V2Ir3Zn in P4/mmm; PET-OMat-S (machine-learned potential); volume of the unit cell: 84.25 Å³; number of formula units Z: 1; volume per atom: 14.04 Å³
double perovskite WZnSr2O6 in P2_1/c, no. 14; r2SCAN meta-GGA; unit cell volume: 250.0 Å³; number of formula units Z: 2
monoclinic WSrBa2S6 in C2/m, no. 12; r2SCAN meta-GGA; unit cell volume (20 atoms): 536.0 Å³; volume per atom: 26.80 Å³
Rb2HgI4 in P21; r2SCAN+rVV10; unit cell volume (Z = 2): 623.1 Å³; volume per atom: 44.51 Å³
cubic Pa2Eu2O7 in Fd-3m, no. 227; r2SCAN meta-GGA; unit cell volume (88 atoms): 1390 Å³; volume per atom: 15.79 Å³
TiPd2 in I4/mmm; EAM (force field) (remark: doubtful: it relaxed to a cell whose proportions differ from the given one's by over 8%); volume of the conventional unit cell: 97.61 Å³; number of formula units Z: 2
cubic AgAuCaBa in F-43m, no. 216; r2SCAN meta-GGA; volume of the conventional unit cell: 459.9 Å³; number of formula units Z: 4; volume per atom: 28.74 Å³
monoclinic Pt2PbSrBa2O6 in Cm, no. 8; MACE-MPA-0 (machine-learned potential); unit cell volume: 412.6 Å³; number of formula units Z: 2
orthorhombic Al2Rh in Cmcm, no. 63; DFT (PBEsol); cell volume V: 167.2 Å³; number of atoms in the cell: 12
monoclinic Au4Ag4Li3 in Cm, no. 8; PET-OMAD-S (machine-learned potential); cell volume V: 350.2 Å³; number of formula units Z: 2
monoclinic TiSeF8 in P2_1/c, no. 14; r2SCAN+rVV10; unit cell volume: 579.2 Å³; number of formula units Z: 4
BaAl2 in P4/nmm; r2SCAN meta-GGA; volume of the unit cell (Z = 2): 175.9 Å³; volume per atom: 29.32 Å³
chalcopyrite InCuTe2; DFT (PBEsol); volume of the unit cell (Z = 4): 473.8 Å³
trigonal In4NAs3 in P3m1, no. 156; HSEsol; volume of the unit cell (8 atoms): 193.9 Å³
tetragonal Zr2SiGeO8 in I-4, no. 82; r2SCAN meta-GGA; unit cell volume: 245.3 Å³; number of formula units Z: 2; volume per atom: 10.22 Å³
rhombohedral Al3InN3As in R3m, no. 160; HSE06 hybrid DFT; cell volume V (hexagonal axes, 24 atoms): 341.6 Å³; volume per atom: 14.23 Å³
orthorhombic AgHS in Ama2, no. 40; PET-MAD-S 1.6 (machine-learned potential); conventional cell volume (12 atoms): 215.3 Å³
HfZr2TiO8 in Pm; MACE-MPA-0 (machine-learned potential); volume of the unit cell (12 atoms): 140.8 Å³
orthorhombic ZnCu2SiTe4 in Aem2, no. 39; DFT (PBEsol); unit cell volume: 830.5 Å³; number of atoms in the cell: 32
trigonal InSb3N2As2 in P3m1, no. 156; DFT (PBEsol) (remark: doubtful: it relaxed to a cell whose proportions differ from the given one's by over 8%); cell volume V (Z = 1): 197.8 Å³
Rb2FeVO5 in P21; r2SCAN meta-GGA; unit-cell volume (Z = 2): 343.6 Å³; volume per atom: 19.09 Å³
V3Se in Pm-3n; PET-OMat-S (machine-learned potential); conventional cell volume: 105.3 Å³; number of atoms in the cell: 8
monoclinic Rh2OsTa in C2/m, no. 12; optPBE-vdW; unit cell volume: 120.1 Å³; number of atoms in the cell: 8
Mg4Zn3 in P63/m; PET-OMat-S (machine-learned potential); volume of the conventional unit cell (Z = 2): 262.8 Å³